Simulation summary

According to r²SCAN, Ag3Cl3F2 (Cm, no. 8) has a r2SCAN E_g w/o SOC of 0.08 eV.
At the r²SCAN level, CoFe2 (Cmmm, no. 65) shows a reflectance at 450 nm of 52 %, a reflectance at 550 nm of 54 %, a reflectance at 633 nm of 56 % and a reflectance at 650 nm of 57 %.
At the rMS-RPBEl level, rocksalt NbC shows a formation energy per atom of -0.59 eV per atom. Measurements on it find a formation enthalpy of -140.6 kJ/mol, or -0.7286 eV/atom (fcc, 298 K).
At the r2SCAN+rVV10 shifted to the HSE06 gap level, C7H4N2O2S2 (P21/c) shows a refractive index at 589 nm for light polarized at 27° to a of 1.72, a n_b(589 nm) of 2.33 and a n (λ = 589 nm, E at 50° to c) of 2.61.
At the r2SCAN+U level, V2CrKO7 (P2/c, no. 13) shows an average Bader charge of K of 0.90 e, an average Bader charge of Cr of 1.91 e, an average Bader charge of V of 2.29 e and an average Bader charge of O of -1.05 e.
According to r²SCAN, Ni5Si3 (I4cm) has a ρλ product along the least favorable axis of 50.7 ×10⁻¹⁶ Ω m².
At the PBEsol+DMFT level, TiGe2O6 (P-31m, no. 162) (fixed ZrGe2O6 cell) shows a largest screened d-shell local moment in the paramagnetic phase of 0.023 Bohr magnetons and a largest instantaneous d-shell moment m_inst of 1.117 Bohr magnetons.
According to r²SCAN, MnCaF6 (R-3, no. 148) (biaxially strained by +1.5% in the (0001) plane, cell otherwise fixed) (remark: doubtful: it relaxed to a cell whose proportions differ from the given one's by over 8%; without LO-TO splitting) has an ω_max(Γ) of 632 cm^-1.
At the mBEEF level, PtLaGe2 (Cmcm, no. 63) shows a DOS within ~0.4 eV of E_F of 0.357 states/eV per atom.
At the r2SCAN+rVV10 shifted to the HSE06 gap level, RbTlCaBr6 (P-31c) shows a direct optical absorption onset E_onset at 1 μm⁻¹ of 2.91 eV, a calculated absorption onset relative to the band gap of 0.08 eV, a direct optical absorption onset E_onset at 10 μm⁻¹ of 3.11 eV, an α_direct at λ = 589 nm of 0.00 per μm and an ideal PCE at 0.5 μm absorber thickness (direct transitions only) of 5.7 %.
At the r2SCAN+rVV10 level, the (10-1) facet of ClO2PF6 (C2/c, no. 15) shows a surface energy per unit area of 0.21 J m-2.
At the r²SCAN level, Sn6In2Mg (C2/m, no. 12) shows a mean Mg Bader volume of 8.5 Å³, a mean In Bader volume of 31.2 Å³ and a mean Sn Bader volume of 38.0 Å³.
According to r²SCAN, Al3AgSc2 (Fmmm, no. 69) has a formation energy per atom of -0.45 eV per atom.
According to rev-vdW-DF2, PtSnS4 (P-3m1, no. 164) (+4.5% strain applied along the [1-100] axis) has a volume of 20.9 Å³ per atom.
According to DD-RSH-CAM, the Se(i) defect in ordered BaSe0.5S0.5 (R-3m, no. 166) has a (2+/0) thermodynamic transition level above the valence band edge of 0.99 eV, a (2+/0) thermodynamic transition level below the conduction band edge of 2.60 eV, a (0/2−) thermodynamic transition level above the valence band edge of 3.18 eV and a (0/2−) thermodynamic transition level below the conduction band edge of 0.41 eV.
At the r2SCAN+U level, Cs2AcPu2O7 (I4/mmm) shows a 5p orbital population per Cs atom (occupied states) of 5.9, a Cs 5p-band center vs. VBM (occupied states) of -8.46 eV, a 6d orbital population per Ac atom (occupied states) of 1.0, an Ac 6d-band center vs. VBM (occupied states) of -3.55 eV, a 5f orbital population per Ac atom (occupied states) of 0.3 and an Ac 5f-band center vs. VBM (occupied states) of -2.99 eV.